DFT results

We ran HSE06 hybrid DFT on the (110) facet of luzonite Ga0.75Al0.25As (GaAlAs2 termination above Ga2As2, from the bulk band edges) and found that its E_vac − E_CBM is 3.8 eV.
We ran HSE06 hybrid DFT on the (113) surface of Cu2CdSiTe2Se2 (Fmm2) (ending in Te over Si, from the bulk band edges) and found that its E_vac − E_CBM is 4.0 eV.
When a sheet of Pb2SSe (+0.8% biaxial strain in its plane) is calculated with r2SCAN meta-GGA (remark: doubtful), the E_vac − E_CBM is 2.8 eV.
We ran HSE06 hybrid DFT on the (010) facet of As1 O6 Y3 (Cmc21) (As termination above 2 O, O and 2 Y, from the bulk band edges) and found that its E_vac − E_CBM is 0.7 eV.
We ran HISS on the (101) surface of NdZnAsO (P4/nmm) (3.6 Å film) (remark: doubtful: this k-mesh is coarse for a metal) and found that its E_vac − E_CBM is 1.9 eV.
When the (11-23) surface of BiCr3(BO3)4 (R32) (ending in half a plane of O over half a plane of Cr, B, 2 O (out of 3 O), half a plane of O, O, half a plane of B, Cr, 2 O, 2 O, B (out of BO) and 2 Cr, from the bulk band edges) is calculated with r2SCAN+U, the E_vac − E_CBM is 3.2 eV.
We ran HSE06 hybrid DFT on the (11-20) facet of 14H-silicon carbide (SiC termination above SiC, from the bulk band edges) and found that its E_vac − E_CBM is 3.8 eV. Experimentally, SiC (6H, P63mc) has a surface electron affinity of 3.7 eV (300 K).
When the (001) facet of In1 P1 S4 (I-4) (half a layer of In termination above 2 S, from the bulk band edges) is calculated with r2SCAN meta-GGA, the E_vac − E_CBM is 4.0 eV.